Simulation summary

ZrIr2Zn in P4/mmm | r2SCAN | reflectance (450 nm): 48 % | reflectance (550 nm): 55 % | reflectance (633 nm): 54 % | reflectance (650 nm): 53 %
Pd6Sn2Se in P-62m | r2SCAN | reflectance (450 nm): 50 % | reflectance (550 nm): 56 % | reflectance (633 nm): 58 % | reflectance (650 nm): 60 %
Cr2GeS4 in Fd-3m | r2SCAN | reflectance (450 nm): 32 % | reflectance (550 nm): 32 % | reflectance (633 nm): 29 % | reflectance (650 nm): 30 %
cubic perovskite PbMnO3 | r2SCAN+U | reflectance (450 nm): 16 % | reflectance (550 nm): 16 % | reflectance (633 nm): 14 % | reflectance (650 nm): 13 %